DFT results

At the HSE06 level, the vacancy–hydrogen complex (V$_{\mathrm{Sn}}$–H$_{\mathrm{i}}$) in cassiterite (tin(IV) oxide) (remark: the host may rearrange around v_Sn–H_i(0); v_Sn–H_i can rearrange into a lower defect) shows a metastable acceptor ionization energy (0/-) of 2.08 eV and a metastable E$_{CBM}$ - E(0/-) of 0.76 eV.
According to HSE06, the vacancy–hydrogen complex (V$_{\mathrm{Se}}$–H$_{\mathrm{i}}$) in zincblende zinc monoselenide has a metastable acceptor ionization energy (0/-) of 1.56 eV and a metastable E$_{CBM}$ - E(0/-) of 0.85 eV.
At the r2SCAN level, C on B's site next to Mg on B's site in h-BN (P63/mmc) (remark: C_B–Mg_B(-2) has rearranged away from the named sites) shows a metastable E(-/2-) - E$_{VBM}$ of 4.22 eV.
According to HSE06, Na on Ca's site next to Y on Ca's site in CaF2 (Fm-3m) has a metastable acceptor ionization energy (0/-) of 9.37 eV and a metastable E$_{CBM}$ - E(0/-) of 0.08 eV.
At the r2SCAN level, F on O's site next to a vacancy of Si in HfSiO4 (I41/amd) (remark: F_O–v_Si can rearrange into a lower defect) shows a metastable E(-/2-) - E$_{VBM}$ of 1.50 eV and a metastable E(2-/3-) - E$_{VBM}$ of 1.93 eV.
According to r2SCAN, the nitrogen–silicon complex (N$_{\mathrm{O}}$–Si$_{\mathrm{Ge}}$) in rutile germanium(IV) oxide (remark: N_O–Si_Ge(+4) has rearranged away from the named sites) has a metastable E(4+/3+) - E$_{VBM}$ of -0.17 eV.
At the HSE06 level, the phosphorus–phosphorus complex (P$_{\mathrm{Te}}$–P$_{\mathrm{Te}}$) in zincblende cadmium(II) telluride shows a metastable E(-/2-) - E$_{VBM}$ of 0.38 eV and a metastable E$_{CBM}$ - E(-/2-) of 1.14 eV.